{"formula": "monoclinic Y2NbC2", "sg": "C2/c", "xc": "r2SCAN meta-GGA", "G [GPa]": 84.6, "elastic modulus (E) [GPa]": 205, "Poisson's ratio": 0.21, "mass density [g/cm^3]": 5.60, "inverse volume compressibility [GPa]": 116, "universal anisotropy index A^U": 0.30}
{"formula": "tetragonal TaV2W3", "sg": "P4/mmm", "xc": "r2SCAN meta-GGA", "G [GPa]": 60.6, "elastic modulus (E) [GPa]": 169, "Poisson's ratio": 0.39, "mass density [g/cm^3]": 15.2, "inverse volume compressibility [GPa]": 256, "universal anisotropy index A^U": 0.46}
{"formula": "triclinic C11H18N2Sn", "sg": "P-1", "xc": "r²SCAN+rVV10", "G [GPa]": 5.9, "elastic modulus (E) [GPa]": 15.2, "Poisson's ratio": 0.29, "mass density [g/cm^3]": 1.75, "inverse volume compressibility [GPa]": 11.9, "universal anisotropy index A^U": 2.1}
{"formula": "tetragonal GdCr4Al8", "sg": "I4/mmm", "xc": "r2SCAN meta-GGA", "G [GPa]": 85.8, "elastic modulus (E) [GPa]": 199, "Poisson's ratio": 0.16, "mass density [g/cm^3]": 4.55, "inverse volume compressibility [GPa]": 96.3, "universal anisotropy index A^U": 0.07}
{"formula": "monoclinic CaLaMnNbO6", "sg": "P21", "xc": "r2SCAN meta-GGA", "G [GPa]": 64, "elastic modulus (E) [GPa]": 168}
{"formula": "tetragonal YHfCo2", "sg": "P4/mmm", "xc": "r2SCAN meta-GGA", "G [GPa]": 66.8, "elastic modulus (E) [GPa]": 167, "Poisson's ratio": 0.25, "mass density [g/cm^3]": 9.17, "inverse volume compressibility [GPa]": 111, "universal anisotropy index A^U": 0.07}
{"formula": "tetragonal Y5PS4", "sg": "I4/m", "xc": "r2SCAN meta-GGA", "G [GPa]": 54.3, "elastic modulus (E) [GPa]": 137, "Poisson's ratio": 0.26, "mass density [g/cm^3]": 4.67, "inverse volume compressibility [GPa]": 96.7, "universal anisotropy index A^U": 1.4}
{"formula": "orthorhombic GaAs", "sg": "Pnnm", "experiment": "GaAs (F-43m): shear modulus = 46.6 GPa, Young's modulus = 116 GPa", "xc": "r2SCAN meta-GGA", "G [GPa]": 43, "elastic modulus (E) [GPa]": 106}
{"formula": "LaMnN2", "sg": "P1", "xc": "r2SCAN meta-GGA", "G [GPa]": 60.7, "elastic modulus (E) [GPa]": 157, "Poisson's ratio": 0.29, "mass density [g/cm^3]": 6.19, "inverse volume compressibility [GPa]": 125, "universal anisotropy index A^U": 0.09}
{"formula": "trigonal NiAsO3", "sg": "P-31m", "xc": "r2SCAN meta-GGA", "G [GPa]": 49, "elastic modulus (E) [GPa]": 126}
{"formula": "orthorhombic Ti5Nb3", "sg": "Pmm2", "xc": "r2SCAN meta-GGA", "G [GPa]": 29, "elastic modulus (E) [GPa]": 81}
{"formula": "orthorhombic Sc2W3Si4", "sg": "Pnma", "xc": "r2SCAN meta-GGA", "G [GPa]": 111, "elastic modulus (E) [GPa]": 280, "Poisson's ratio": 0.26, "mass density [g/cm^3]": 8.98, "inverse volume compressibility [GPa]": 192, "universal anisotropy index A^U": 0.11}
{"formula": "monoclinic Tm2Al3Si2", "sg": "C2/m", "xc": "r2SCAN meta-GGA", "G [GPa]": 73.8, "elastic modulus (E) [GPa]": 177, "Poisson's ratio": 0.20, "mass density [g/cm^3]": 6.15, "inverse volume compressibility [GPa]": 96.9, "universal anisotropy index A^U": 0.20}
{"formula": "Ba3Ta4O12", "sg": "P4/mmm", "xc": "r2SCAN meta-GGA", "G [GPa]": 100, "elastic modulus (E) [GPa]": 258}
{"formula": "hexagonal AlTiMo3N6", "sg": "P6322", "xc": "DFT (PBEsol)", "G [GPa]": 175, "elastic modulus (E) [GPa]": 436}
{"formula": "hexagonal CsTi3Te3", "sg": "P63/m", "xc": "r²SCAN+rVV10", "G [GPa]": 14, "elastic modulus (E) [GPa]": 34}